Computed values

Calculations on orthorhombic Ru3CuPtNi7 intermetallic (Pmmm) with BEEF-vdW yield a cell volume V (12 atoms) of 148.0 Å³.

Calculations on orthorhombic silver metagermanate (P212121) with SevenNet-0 (machine-learned potential) yield a volume of the unit cell of 360.4 Å³, a number of formula units Z of 4 and a volume per atom of 15.02 Å³.

Calculations on Sb2S2Te (C2/m) with optB86b-vdW yield a unit cell volume (10 atoms) of 269.3 Å³ and a volume per atom of 26.93 Å³.

With PBE, we obtain for K2NiF4-type barium orthoplumbate a volume of the conventional unit cell of 256.4 Å³ and a number of formula units Z of 2.

Calculations on LuNiO2 (I41/amd) with r2SCAN+U yield a unit cell volume (Z = 4) of 198.4 Å³.

With LDA, we obtain for CdSnO2 (P4mm) a volume of the unit cell of 64.31 Å³ and a number of atoms in the cell of 4.

With vdW-DF3-opt1, we obtain for tetragonal InCa2O3F (P4/nmm) a unit cell volume of 201.2 Å³ and a number of formula units Z of 2.

Calculations on cubic Li2AgSn intermetallic (F-43m) with PBEsol yield a cell volume V of 273.3 Å³, a number of atoms in the cell of 16 and a volume per atom of 17.08 Å³.

Calculations on monoclinic CoCu6Al7 intermetallic (P2/m) with r2SCAN yield a cell volume V of 176.8 Å³ and a number of formula units Z of 1.

Calculations on Li2CaAg2P2 (R-3m) with PBEsol yield a cell volume V (hexagonal axes, Z = 3) of 353.8 Å³ and a volume per atom of 16.85 Å³.

With PET-OMat-S (machine-learned potential), we obtain for triclinic Ta5VRhNi intermetallic (P1) a unit cell volume of 130.1 Å³, a number of formula units Z of 1 and a volume per atom of 16.26 Å³.

With r2SCAN+rVV10, we obtain for monoclinic niobium nickel selenide NbNi2Se3 (P21/m) a cell volume V of 230.3 Å³ and a number of formula units Z of 2.

Calculations on rhombohedral bismuth lanthanum oxide BiLaO3 (R3c) with CHGNet 0.3.0 (machine-learned potential) yield a unit cell volume (hexagonal axes, 30 atoms) of 523.4 Å³.

With PBE, we obtain for hexagonal niobium titanium silicide NbTiSi2 (P-6m2) a cell volume (4 atoms) of 62.46 Å³.

With r2SCAN, we obtain for tetragonal Lu3PtAu2 intermetallic (P4/mmm) a conventional cell volume (6 atoms) of 125.4 Å³.

With r2SCAN, we obtain for K4La3InO8 (R-3m) a unit-cell volume (hexagonal axes, Z = 3) of 844.3 Å³.

With SOGGA, we obtain for trigonal Cu2AgSn2 intermetallic (P-3m1) a volume of the conventional unit cell (5 atoms) of 90.34 Å³.

Calculations on tetragonal silver gold tin antimonide Ag4AuSnSb2 (P-4m2) with PBEsol yield a unit-cell volume (8 atoms) of 159.4 Å³ and a volume per atom of 19.92 Å³.

Calculations on KC2N3 (Imm2) with r2SCAN yield a unit-cell volume (12 atoms) of 284.3 Å³.

With r2SCAN, we obtain for cubic TiIrCuZn intermetallic (F-43m) a cell volume (16 atoms) of 220.8 Å³.

Calculations on triclinic Ga4AlNP4 (P1) with r2SCAN yield a unit cell volume (10 atoms) of 180.5 Å³.

Calculations on monoclinic CsSbH (C2/m) with HSE06 yield a volume of the unit cell of 432.1 Å³ and a number of formula units Z of 4.

Calculations on cristobalite-type germanium dioxide (P41212) with PBE+D3 yield a unit cell volume of 178.1 Å³ and a number of formula units Z of 4.

Calculations on Sr3WN4 (C2/c) with r2SCAN yield a unit cell volume (Z = 12) of 1817 Å³.

Calculations on cubic barium silver germanide Ba4Ag3Ge20 (Pm-3n) with HSEsol yield a cell volume V of 1249 Å³ and a number of formula units Z of 2.

Calculations on rhombohedral scandium indium telluride ScIn2Te4 (R-3m) with r2SCAN+rVV10 yield a volume of the conventional unit cell (hexagonal axes, Z = 3) of 712.3 Å³.

With HSE06, we obtain for rhombohedral zinc metagermanate (R-3c) a unit cell volume (hexagonal axes, Z = 6) of 282.9 Å³ and a volume per atom of 9.430 Å³.

Calculations on orthorhombic magnesium lead sulfide MgPb2S3 (Pmn21) with LDA yield a conventional cell volume (Z = 2) of 282.1 Å³ and a volume per atom of 23.51 Å³.

With r2SCAN, we obtain for orthorhombic La2NiBi intermetallic (Pnma) a cell volume of 468.2 Å³, a number of formula units Z of 4 and a volume per atom of 29.26 Å³.

Calculations on hexagonal barium cobalt silicide BaCo2Si (P63/mmc) with PET-OMat-S (machine-learned potential) yield a unit cell volume of 163.9 Å³ and a number of formula units Z of 2.

Calculations on monoclinic Ba3Au3In8 intermetallic (C2/m) with r2SCAN yield a volume of the unit cell (Z = 2) of 761.0 Å³.

Calculations on tetragonal potassium tantalum niobium oxide K2TaNbO6 (P4mm) with r2SCAN yield a cell volume of 128.5 Å³ and a number of formula units Z of 1.